Calculated properties

FeSbO4 (Cmmm), (111) surface, ending in 2 O over FeSb, from the bulk band edges by HSE06 => surface electron affinity (EA) 5.11 eV
SnTiO3, two-dimensional crystal by PBEsol => electron affinity (EA) 3.18 eV
strontia (SrO) (No. 194), (10-11) facet, 9.0 Å thin film by r2SCAN => surface electron affinity (EA) 2.45 eV; vs measured: SrO (Fm-3m): surface electron affinity = 1 eV
BaRu2O6 (No. 162), (10-11) facet, terminated by 2 O, with Ru beneath, from the bulk band edges by HSE06 => surface electron affinity (EA) 4.55 eV
indium vanadate (InVO4) (No. 63), (011) facet, terminated by 2 O, with 2 O and V beneath, from the bulk band edges by r2SCAN => surface electron affinity (EA) 4.78 eV
ZrPtSe4 (No. 12), two-dimensional crystal, 2 monolayers by HSEsol => surface electron affinity (EA) 4.62 eV
Mg2HgSe3 (No. 9), (101) facet, Mg2HgSe3-terminated, with Mg2HgSe3 beneath, from the bulk band edges by HSE06 => surface electron affinity (EA) 4.26 eV
perovskite Mn2CrSbO6, (001) facet, Mn2O2-terminated, with 2 O beneath, from the bulk band edges by r2SCAN+U => surface electron affinity (EA) 2.73 eV
CaTi5O11 (No. 62), (100) facet, terminated by 2 O, with 2 Ti and 3 O beneath, from the bulk band edges by HSE06 => surface electron affinity (EA) 3.20 eV
copper iodate (Cu(IO3)2) (No. 11), (100) facet, O-terminated, with I and 4 O beneath, from the bulk band edges by r2SCAN+rVV10 => surface electron affinity (EA) 5.81 eV
InGeS3 (No. 162), two-dimensional crystal, 2 monolayers by MS0 => surface electron affinity (EA) 4.40 eV
Ag4P2S7 (No. 15), (110) facet, S-terminated, with Ag and 2 S beneath, from the bulk band edges by r2SCAN => surface electron affinity (EA) 3.82 eV